Computed values

NbLaNaKO₅ in P4/nmm by r2SCAN with HSE06 band edges (remark: only lower bounds) → n type limit below conduction band 0.05 eV
MgZnSe2 in R3m by r2SCAN+rVV10 with HSE06 band edges → n type limit below conduction band -0.29 eV